| Compound | Symmetry | Method | Remark | Total magnetic moment [μB/formula unit] |
|---|---|---|---|---|
| Cd4Mn7CoO16 | P-4m2 | r²SCAN | another spin order may be lower | 30.02 |